Calculated properties

Within PBEsol+DMFT, KNi₂S₂ (I4/mmm) is found to have a maximum dynamically screened moment of a d shell in the paramagnetic state of 0.266 μB, a maximum instantaneous local moment of a d shell of 1.070 μB and an effective mass enhancement of 1.676.
BaO₄Yb₂ (Pnma) was studied in r²SCAN shifted to the HSE06 gap, where its a-axis refractive index at 589 nm equals 1.87, its index of refraction along b at a wavelength of 589 nm equals 1.90 and its refractive index for 589 nm light polarised parallel to the c-axis equals 1.88.
Within DFT-r2SCAN, FeCo2Al4 (I4/mmm) is found to have a Curie point Tc of 700 K, a mean-field ordering temperature of 916 K, a paramagnetic Curie–Weiss temperature of -924 K and a width of the magnon spectrum of 748 meV.
Within DFT-r2SCAN, CdP₂ (I4₁22) (remark: signs depend on the cell's orientation) is found to have an electro-optic coefficient r41 of 0.00 pm/V.
Within DFT-r2SCAN, Au₃Ge₄La₂Pd (P4mm) is found to have a Re(ε) at 633 nm of 2.5 and an ε2 at 633 nm of 19.
Within DFT-PBEsol, Ba4YBiO8 (Cmmm) is found to have a volume per atom of 17 Å³/atom.
Within r²SCAN + SOC, holes in O₇Tl₄V₂ (P3̄m1) is found to have a Seebeck coefficient α for a doping density of 1e+18/cm³ at 300 K of 448 uV/K, a Seebeck coefficient α for a doping density of 1e+19/cm³ at 300 K of 255 uV/K, a Seebeck coefficient α for a doping density of 1e+20/cm³ at 300 K of 98 uV/K and a Seebeck coefficient α for a doping density of 1e+21/cm³ at 300 K of 74 uV/K.
Ca₂N₂Y (R3̄m) was studied in DFT-r2SCAN, where its bulk modulus K equals 57 GPa.
Within r²SCAN+rVV10, a film of ZnO(101̄0) on YVO₄(110) is found to have an ideal work of separation (W_sep) of 1.04 J m⁻², a shortest interfacial contact distance of 2.06 Å and an interfacial dipole of -0.614 eV.
Within DFT-r2SCAN, monoclinic GdNbO₄ is found to have a Vzz at the Gd nucleus of 6.45 ×10²¹ V/m², an asymmetry parameter of the electric field gradient at Gd of 0.37, an unsigned quadrupole coupling constant (QCC) of Gd of 198 MHz, a highest ν_NQR(Gd) of 101 MHz, a Vzz at the Nb nucleus of -10.2 ×10²¹ V/m² and an asymmetry parameter of the electric field gradient at Nb of 0.39.
a film of Bi₂O₂Te(101) on rhombohedral InSe(0001) was studied in r²SCAN+rVV10, where its ideal work of separation (W_sep) equals 0.28 J m⁻² and its shortest interfacial contact distance equals 3.39 Å.
C on Al's site next to C on Al's site in alpha-Al2O3 (R-3c) was studied in DFT-HSE06 (remark: C_Al–C_Al(-6) may not be converged), where its metastable (5−/6−) thermodynamic transition level above the valence band edge equals 6.11 eV and its metastable (5−/6−) thermodynamic transition level below the conduction band edge equals 1.99 eV.